Computed values

r2SCAN+rVV10 run on Na₄UPu₃Se₈ in R3̄m finished: effective hole mass parallel to the ab plane = 4.2 mₑ
r2SCAN+U run on Ra2Pu2O7 in Imma finished: average Bader volume of Ra = 27.7 Å³, average Bader volume of Pu = 15.1 Å³, average Bader volume of O = 15.5 Å³
r2SCAN run on La₄SiO₈ in Pnma finished: E_hull = 0.0 meV atom⁻¹, cohesive energy = 6.95 eV atom⁻¹, ρ_calc = 5.89 g/cm³
r2SCAN run on Y₃AuIn₃Ge₂ in P6̄2m finished: shear modulus = 27.0 GPa, E-modulus = 72.7 GPa, Poisson's coefficient ν = 0.35, ρ_calc = 7.70 g/cm³, bulk modulus = 78.3 GPa, A^U = 0.82
HSE06 run on C₂H₈NO₂P in P2₁/c finished: computed minimum vertical gap between the valence and conduction bands = 7.13 eV, computed band-gap energy (incl. SOC) = 6.74 eV
GAM run on NaO₂Cl in C2/c (remark: doubtful: it includes the strain energy of another functional's geometry) finished: ΔHf = -0.55 eV atom⁻¹; vs observed: formation enthalpy = -72.65 kcal/mol (298 K)
r2SCAN + spin-orbit coupling run on LaPdAs in P63/mmc (remark: The undoped crystal's own electrons and holes change the coefficient by 10 μV/K or more up to 10²⁰ per cm³ at 300 K, up to 10²⁰ at 600 K and up to 10²⁰ at 900 K, and the second set's often at heavier doping and lower temperature too. Those values, of which some even have their sign reversed, hang on the overlap, and on giving electrons and holes the same relaxation time. r2SCAN can close a real gap. HSE06 gives these bands no gap) finished: S (undoped, 300 K) = -8 μV K⁻¹, S (undoped, 600 K) = -1 μV K⁻¹
HSE06 run on FeTaTe3 in P21/m finished: computed electronic band gap = 0.28 eV
r2SCAN run on Ta2Mn3Si in P63/mmc finished: unsigned quadrupole coupling constant (QCC) of Mn = 32.8 MHz, maximum manganese nuclear quadrupole resonance (NQR) frequency = 9.20 MHz, Vzz(Si) = -3.61 ×10²¹ V/m², (Vxx − Vyy)/Vzz at the Si site = 0.00
HSE06 run on cubic Pb2ScTaO6 in Fm-3m finished: ε∞ = 5.72, refractive index = 2.39, Δn = 0.000, R (below Eg) = 0.168, electronic polarizability = 19.6 Å³ per formula unit; vs observed: Pb2ScTaO6 (perovskite): refractive index = 2.471 (single crystal, at 633 nm, prism critical angle)
r2SCAN run on Zr₄Ti₂C₃S₃ in C2/c finished: worst-axis resistivity scaling figure of merit ρ0 × λ = 68.0 ×10⁻¹⁶ Ω m²
HSE06 run on Rb₄AuO in Cmcm finished: computed band-gap energy (incl. SOC) = 0.00 eV
r2SCAN run on TiNb2Ir5 in Pbam finished: density of states at the Fermi level = 0.54 per eV per atom
HSE06 run on ZnSn0.375Ge0.625As2 in I-42d, random alloy finished: computed band-gap energy (incl. SOC) = 0.85 eV, computed band gap bowing parameter = 0.24 eV
r2SCAN run on BaZr(BO₃)₂ in R3̄ finished: effective hole mass parallel to the ab plane = 2.4 mₑ, mh* along c = 12 mₑ
r2SCAN run on willemite-II Si3N4 in I-43d, +0.5% biaxial strain in the (001) plane (remark: doubtful) finished: hole conductivity effective mass (directional harmonic mean) = 1.332 mₑ